DFT results

Crystal	Symmetry	Method	Result
indium tantalum nitride InTaN	No. 26	r2SCAN	unit cell volume 1268 Å³; number of formula units Z 26
Mn-Al compound MnAl3	No. 139	r2SCAN	unit cell volume (Z = 2) 115.0 Å³; volume per atom 14.37 Å³
Zr-W compound Zr8W	No. 139	PBEsol	cell volume V 381.4 Å³; number of atoms in the cell 18
hafnium vanadium oxide HfVO4	No. 109	PBEsol	unit-cell volume (24 atoms) 265.0 Å³
iron nickel silicide Fe2NiSi	No. 44	r2SCAN	unit cell volume (8 atoms) 88.93 Å³
In15 K15 Mg1 O32 Sn1	No. 8	r2SCAN	cell volume V (Z = 2) 1856 Å³
As1 Mg1 P1 Si1	No. 24	LDA	cell volume V 345.9 Å³; number of formula units Z 4
iridium rhodium zinc silicide IrRhZn4Si2	No. 187	PBEsol	conventional cell volume (8 atoms) 115.1 Å³
Tc-Ir-Pt-Be compound TcIr3PtBe3	No. 38	r2SCAN	unit-cell volume 193.6 Å³; number of formula units Z 2; volume per atom 12.10 Å³
lutetium copper telluride LuCuTe2	No. 156	r²SCAN+rVV10	unit cell volume (Z = 1) 108.1 Å³
Se	No. 152	r²SCAN+D3(BJ)	volume of the conventional unit cell (3 atoms) 81.00 Å³
C10H10F6IN2P	No. 12	rVV10	unit-cell volume 708.1 Å³; number of atoms in the cell 60
platinum bismuth antimonide Pt4Bi3Sb5	No. 2	r2SCAN	unit-cell volume 585.8 Å³; number of atoms in the cell 24; volume per atom 24.41 Å³
lithium manganese copper phosphide LiMn2CuP2	No. 115	r2SCAN	cell volume (6 atoms) 90.84 Å³; volume per atom 15.14 Å³
As2 Se1 Te1 Zr2	No. 44	rev-vdW-DF2	unit cell volume 266.1 Å³; number of formula units Z 2
Y-Pd-Al compound YPd5Al2	No. 139	r2SCAN	conventional cell volume (16 atoms) 251.4 Å³